r2SCAN gives Sc2Ag3In3 (space group Pmmm) an interband ε2 (0.5 eV) of 89, an interband ε2 (0.75 eV) of 51, an interband ε2 (1 eV) of 30, an interband ε2 (1.25 eV) of 17, an interband ε2 (1.5 eV) of 12 and an interband ε2 (2 eV) of 11. r2SCAN gives intermetallic Hf<sub>2</sub>Pd<sub>9</sub>Cu (space group P4/mmm) an interband ε2 (0.5 eV) of 39, an interband ε2 (0.75 eV) of 38, an interband ε2 (1 eV) of 19, an interband ε2 (1.25 eV) of 15, an interband ε2 (1.5 eV) of 16 and an interband ε2 (2 eV) of 28.